First-principles data

Calculations on the point defect Sr$_\text{Cs}$ in vacancy-ordered double perovskite Cs$_2$TeI$_6$ with r2SCAN+rVV10 with HSE06 band edges (remark: further charges may be stable) yield a zero-phonon transition energy for hole capture by the q = 0 defect of 1.40 eV, a relaxation energy for hole capture in charge state 0 of 0.60 eV, a mean phonon energy ħω for hole capture at q = 0 of 10 meV, a lower bound on the Huang–Rhys factor S for hole capture in charge state 0 of 60.5, a classical NMP hole-capture barrier (initial charge state 0) of 0.26 eV and a luminescence band maximum for radiative capture of a hole by the defect with charge 0 of 0.80 eV. With r²SCAN, we obtain for Mg$_3$Ag$_4$Al in R$\bar{3}$m an unscreened Drude plasma frequency ħω_p of 7.84 eV, a minimum principal-axis bare plasma energy ħω_p,min of 7.55 eV, a lowest plasmon excitation energy of 8.77 eV, a plasmonic FOM (−Re ε/Im ε) at 633 nm of 0.13, a solar absorptivity of the opaque material of 25 % and a daylight transmittance of a 10 nm film of 16 %. With r2SCAN with HSE06 band edges, we obtain for the point defect Cd$_\text{Zn}$ in CdZnGe$_2$P$_4$ in I$\bar{4}$ (in the growth that favours it most) a formation energy in the 0 charge state with the Fermi level at the valence band maximum of 0.01 eV. With r²SCAN, we obtain for ScTi2Pt2In3 in Amm2 a net spin moment of 0.00 μ_B/atom. With r²SCAN, we obtain for BaO$_2$ in Pnma a max. polar LO freq. of 931 cm^-1. Calculations on Ba$_8$Bi$_4$O$_{17}$ in P1 with r2SCAN + SOC (remark: The undoped crystal's own electrons and holes change the coefficient by 10 μV/K or more up to 10¹⁸ per cm³ at 900 K, and the second set's often at heavier doping and lower temperature too. Those values hang on the gap, and on giving electrons and holes the same relaxation time. r2SCAN usually makes a gap too narrow. HSE06 gives these bands a gap of 1.60 eV) yield a S (undoped, τ ∝ 1/DOS, 600 K) of -53 μV/K and a S (undoped, τ ∝ 1/DOS, 900 K) of -3 μV/K. With r2SCAN + SOC, we obtain for holes in Mg$_2$HfO$_4$ in C2/m a Seebeck coefficient S at T = 300 K and doping concentration 1e+18 cm⁻³ of 556 μV/K, a Seebeck coefficient S at T = 300 K and doping concentration 1e+19 cm⁻³ of 360 μV/K, a Seebeck coefficient S at T = 300 K and doping concentration 1e+20 cm⁻³ of 177 μV/K and a Seebeck coefficient S at T = 300 K and doping concentration 1e+21 cm⁻³ of 74 μV/K. Calculations on RbAlF4 in P4/mmm with r²SCAN yield an n-type DOS effective mass of 0.51 mₑ, an effective density of states in the conduction band at 300 K of 9.1e+18 per cm³, a CB1–CB2 separation of 1.66 eV, a m$_h$ of 5.1 mₑ, a density of states effective mass of holes of 11 mₑ and an effective density of states for holes at T = 300 K of 9.5e+20 per cm³. With r2SCAN+rVV10 with HSE06 band edges, we obtain for the point defect Va$_\text{Te}$ in MgCdZn$_2$Te$_4$ in I$\bar{4}$2m (in the growth that favours it most) a formation energy in the +2 charge state with the Fermi level at the valence band maximum of 0.32 eV, a formation energy in the +1 charge state with the Fermi level at the valence band maximum of 1.41 eV, a formation energy in the 0 charge state with the Fermi level at the valence band maximum of 2.04 eV, a formation energy in the -1 charge state with the Fermi level at the valence band maximum of 4.09 eV, a formation energy in the -2 charge state with the Fermi level at the valence band maximum of 5.72 eV and a formation energy in the -3 charge state with the Fermi level at the valence band maximum of 8.72 eV. Calculations on Ti2ZnPb in P4/mmm with r2SCAN+rVV10 yield a formation energy from the elements of -0.15 eV/atom. Calculations on RuNi3 in Pm-3m with r²SCAN yield a density of 10.20 g/cm^3, an average nearest-neighbor distance of 2.517 Å, a unit cell dimension a of 3.560 Å and an avg. NN distance at the Ni site (12 neighbors) of 2.517 Å. Calculations on AgTeF$_5$ in C2/c with r2SCAN + SOC yield a hole-band spin splitting of 0.00 meV, a linear-in-k valence-band spin-splitting parameter of 0.00 eV Å, a conduction-band spin splitting Δ$_c$ of 0.00 meV and a k-linear conduction-band spin-splitting coefficient of 0.00 eV Å. With r²SCAN, we obtain for La$_2$PtP$_2$ in P6$_3$/mmc (remark: metallic, and in good metals electrons carry most of the heat) a bulk modulus divided by modulus of rigidity of 2.26, a longitudinal sound velocity v$_L$ of 4.64 km/s, a transverse sound velocity of 2.45 km/s, an average speed of sound of 2.74 km/s, a Debye temperature θ$_D$ of 283 K and a κ$_{ph}$,min of 0.64 W m-1 K-1. With r2SCAN with HSE06 band edges, we obtain for the point defect Va$_\text{Zn}$ in ZnRh$_2$O$_4$ spinel (in the growth that favours it most) a defect formation enthalpy with the Fermi energy at midgap of 1.16 eV. Calculations on Tl2HgF4 in Cmmm with r²SCAN yield a calculated minimum direct band gap of 2.88 eV and a bandgap calculated with spin–orbit coupling (SOC) of 2.12 eV. With LDA, we obtain for BiBr$_3$ in C2/m (+1% biaxial strain in the (001) plane) (remark: without LO-TO splitting) a highest-frequency Γ mode without LO–TO splitting of 179 cm^-1. Calculations on Li$_4$AuTl$_3$ in P4/mmm with r²SCAN yield a D(E$_F$) with spin-orbit interaction of 0.32 per eV per atom. With HSE06, we obtain for HgWCl$_4$ in P$\bar{1}$ a calculated band gap of 2.25 eV. Calculations on Sr3Fe4O9 in Im-3 with r2SCAN+U yield a noncollinear stabilization energy relative to the most stable collinear configuration of 8.8 meV per magnetic atom, an energy gain of noncollinear order at fixed geometry of 9.6 meV per magnetic atom, an energy gain of noncoplanar order over the lowest coplanar or collinear state of 3.0 meV per magnetic atom, an energy lowering from the trial's own spin structure to the most stable one found, whether collinear or non-collinear of 8.8 meV per magnetic atom, an angle between the nearest non-collinear spins of 125 degrees and a net moment per magnetic atom from an unconstrained noncollinear calculation of 0.00 μ_B. Calculations on the point defect Va$_\text{Ir}$ in IrS$_2$ in Pnma (site 4c at 0.3 0.25 0.06) with r2SCAN with HSE06 band edges (remark: further charges may be stable) yield a zero-phonon transition energy for hole capture by the q = -2 defect of 0.87 eV, a relaxation energy for hole capture in charge state -2 of 0.05 eV, a luminescence band maximum for radiative capture of a hole by the defect with charge -2 of 0.82 eV and a luminescence band width at 300 K for capture of a hole by the defect with charge -2 of 0.12 eV. Calculations on BaGa$_2$Al$_2$ in P4/nmm with r²SCAN yield a Ba 5d partial density of states at the Fermi level per eV per Ba atom of 0.17, a Ga 4s partial density of states at the Fermi level per eV per Ga atom of 0.027, a Ga 4p partial density of states at the Fermi level per eV per Ga atom of 0.18 and an Al 3p partial density of states at the Fermi level per eV per Al atom of 0.14. Calculations on the point defect S$_\text{Se}$ (2-fold site) in Ga$_5$P$_3$Se$_3$ in Pm (1 in 9) with r²SCAN yield a substitutional energy of -0.22 eV. With r²SCAN, we obtain for MgHg$_3$Se$_4$ in I$\bar{4}$2m a hole effective mass (harmonic mean over directions) of 0.106 mₑ. With r2SCAN+rVV10 with HSE06 band edges, we obtain for CaS(100) with a RbYS$_2$(0001) overlayer a valence-band edge of RbYS$_2$ above that of CaS of 2.86 eV and a conduction-band edge of RbYS$_2$ above that of CaS of 2.68 eV.